Simulation summary

PtCuZn (No. 44) was studied in r2SCAN meta-GGA, where its free-carrier plasma energy without interband screening equals 7.05 eV, its smallest principal value of unscreened ħω_p equals 6.16 eV, its lowest-energy plasmon equals 15.46 eV, its −ε1/ε2 at 633 nm equals 0.38, its αs (opaque sample) equals 33 % and its luminous transmittance of a 10 nm thick film equals 28 %.
A F antisite on the O site (F_O) in YOF (No. 62) was studied in HSE06 hybrid DFT (remark: further charges may be stable), where its (+1/-1) level relative to the valence band maximum equals 5.60 eV and its (+1/-1) level's depth below the conduction band minimum equals 1.05 eV.
CsYHgF₆ (No. 74) was studied in r2SCAN meta-GGA, where its calculated smallest same-k valence-to-conduction gap with SOC equals 3.18 eV.
Zn3In2S6 (P3m1) was studied in HSE06 + spin-orbit coupling, where its intrinsic electrical conductivity in the a direction divided by the relaxation time at 600 K equals 0.0031 ×10¹⁸ per Ω m s and its intrinsic electrical conductivity in the a direction divided by the relaxation time at 900 K equals 0.057 ×10¹⁸ per Ω m s.
Within r2SCAN with HSE06 band edges, Ce on Lu's site in fergusonite LuNbO4 (C2/c) (in the growth that favours it most) (remark: further charges may be stable) is found to have a ΔHf (EF = E_VBM + Eg/2) of -0.20 eV.
GeVO(PO4) (P-1) was studied in r2SCAN+U, where its average Bader volume of Ge equals 18.4 Å^3, its average Bader volume of V equals 8.2 Å^3, its average Bader volume of P equals 2.8 Å^3 and its average Bader volume of O equals 14.1 Å^3.
Within r2SCAN+U+rVV10, LiTlMoBr₆ (No. 147) is found to have a nearest-neighbour Li–Br distance of 2.55 Å, a nearest-neighbour Mo–Br distance of 2.57 Å and a nearest-neighbour Tl–Br distance of 2.81 Å.
AgInW2O8 (P2/c) was studied in r2SCAN meta-GGA, where its hull distance equals 0.0 meV atom⁻¹, its cohesive energy per atom equals 5.64 eV atom⁻¹, its volumetric mass density equals 7.89 g cm⁻³ and its heat of formation with spin-orbit effects included equals -1.969 eV atom⁻¹.
SbO(AsO₄) (No. 19) was studied in r2SCAN shifted to the HSE06 gap, where its static refractive index n(0) equals 1.75, its high-frequency dielectric constant equals 3.06, its index of refraction n for 589 nm light equals 1.77, its zero-frequency electronic birefringence Δn(0) equals 0.021, its 589 nm birefringence equals 0.022 and its Abbe no. equals 40.
Zn(HSO4)2 (P21/c) was studied in HSE06 hybrid DFT, where its high-frequency dielectric constant equals 2.43, its refractive index equals 1.56, its double refraction equals 0.056, its normal-incidence reflectance below the band gap equals 0.048 and its αel equals 11.2 Å³ per formula unit.
Sc₂GaN₃ (No. 71) (under biaxial strain of +2.4% in the (001) plane, other dimensions fixed) was studied in r2SCAN meta-GGA, where its average nearest-neighbor distance equals 2.205 Å, its shortest Ga nearest-neighbour distance equals 2.191 Å and its longest Ga bond length in the first coordination shell equals 2.300 Å.
Within r2SCAN+rVV10, C₁₃H₁₄FeO₅ (No. 2) is found to have a calculated smallest direct band-gap energy Eg,dir of 3.94 eV.
Sc₂S₂Se (No. 166) was studied in HSE06+D3 (remark: without LO-TO splitting), where its highest-frequency Γ mode without LO–TO splitting equals 361 cm-1.
Rb2KYF6 (P21/c) was studied in r2SCAN meta-GGA, where its mean Rb on-site force constant equals 36 N/m, its mean K on-site force constant equals 57 N/m, its mean Y on-site force constant equals 302 N/m and its mean F on-site force constant equals 73 N/m.
Within SG4, V₃TaN (No. 221) is found to have an enthalpy of formation of -0.55 eV atom⁻¹.
LiTlCd₂Br₆ (No. 15) was studied in r2SCAN+rVV10, where its bromine 4p band centre (filled states only, valence band top at zero) equals -1.92 eV.
La₆RhIr₂Pd (No. 146) was studied in r2SCAN meta-GGA (remark: metallic, and in good metals electrons carry most of the heat), where its B/G ratio equals 2.65, its speed of longitudinal sound waves equals 3.00 km s⁻¹, its vt equals 1.50 km s⁻¹, its Debye sound velocity vD equals 1.69 km s⁻¹, its T_Debye equals 161 K and its minimum lattice thermal conductivity equals 0.34 W/m·K.
Within r2SCAN meta-GGA, ScTi₃S₆ (No. 2) is found to have a nearest-neighbour Ti–S distance of 2.41 Å and a nearest-neighbour Sc–S distance of 2.57 Å.
Sc₄As₂PS (No. 10) was studied in r2SCAN meta-GGA, where its resistivity–mean free path product along the worst axis equals 22.7 ×10⁻¹⁶ Ω m².
PdPtAuIn (No. 47) was studied in PBEsol + spin-orbit coupling, where its Eliashberg coupling constant λ equals 0.12, its Σλ_ν/λ for the three lowest phonon branches (ν = 1–3) equals 40 %, its Tc equals 0.00 K, its anisotropic superconducting transition temperature equals 0.00 K, its phonon-enhanced Sommerfeld coefficient equals 1.8 mJ/(K² mol of formula units) and its N_↑(EF) + N_↓(EF) equals 0.17 per eV per atom.
Li8PbO6 (R-3) was studied in r2SCAN meta-GGA, where its pressure coefficient of the band gap dE_g/dP equals 61.3 meV/GPa, its calculated dE_g/d ln V equals -5.56 eV, its calculated direct band gap deformation potential ∂Eg,dir/∂ln V equals -5.72 eV and its bulk modulus (K) equals 90.8 GPa.
A neutral Cu interstitial in In4AlPSb4 (Cm) (30-atom cell, from the pure elements) was studied in r2SCAN+D4+SOC (remark: doubtful: it includes the strain energy of another functional's geometry), where its defect formation enthalpy ΔHf equals 1.66 eV.
Within r2SCAN+rVV10, CsPbBiCl₆ (No. 149) is found to have a c-axis hole effective mass of 8.2 m_0.
Zn₃Al (No. 12) was studied in r2SCAN meta-GGA, where its free-carrier plasma energy without interband screening equals 10.79 eV, its smallest principal value of unscreened ħω_p equals 10.11 eV, its lowest-energy plasmon equals 13.34 eV, its −ε1/ε2 at 633 nm equals 3.2, its αs (opaque sample) equals 12 % and its luminous transmittance of a 10 nm thick film equals 20 %.
Ni(NO₃)₂·6H₂O (No. 2) was studied in HSE06 hybrid DFT, where its largest unsigned sphere-projected magnetic moment among nickel sites equals 1.74 μ_B.
Within r2SCAN meta-GGA, Cr₄SnS₈ (No. 216) is found to have a per-axis rms displacement of Cr atoms from equilibrium at 298 K of 0.083 Å, a per-axis rms displacement of Sn atoms from equilibrium at 298 K of 0.081 Å and a per-axis rms displacement of S atoms from equilibrium at 298 K of 0.087 Å.
Within optPBE-vdW, RuCuBi2O6 (R3) (at 6 GPa) (remark: not the ground state) is found to have a volume of 12.4 A^3/atom.
Within HSE06+D3, AsNS2F6 (C2/m) (at 2 GPa) is found to have a volume of 14.8 A^3/atom.
Within r2SCAN+rVV10, C₁₂H₁₂Cl₄N₂O₂U (No. 2) is found to have a hull distance of 175 meV atom⁻¹, a cohesive energy per atom of 5.00 eV atom⁻¹, a volumetric mass density of 2.44 g cm⁻³ and a heat of formation with spin-orbit effects included of -0.542 eV atom⁻¹.
Within r2SCAN meta-GGA, HfCoPd₂ (No. 123) is found to have an electric field gradient Vzz at Hf of -1.31 ×10²¹ V/m², an EFG asymmetry parameter η at the Hf site of 0.00, a magnitude of the Hf quadrupole coupling constant of 107 MHz, a highest nuclear quadrupole resonance frequency of hafnium of 22.9 MHz, an electric field gradient Vzz at Co of 0.73 ×10²¹ V/m² and an EFG asymmetry parameter η at the Co site of 0.00.
TiMn₂As₄ (No. 12) was studied in r2SCAN meta-GGA, where its net magnetization equals 0.00 μ_B/atom.
Within HSE06 hybrid DFT, YCuOTe (No. 129) is found to have a high-frequency dielectric constant of 7.36, a refractive index of 2.71, a double refraction of 0.185, a normal-incidence reflectance below the band gap of 0.213 and an αel of 12.1 Å³ per formula unit.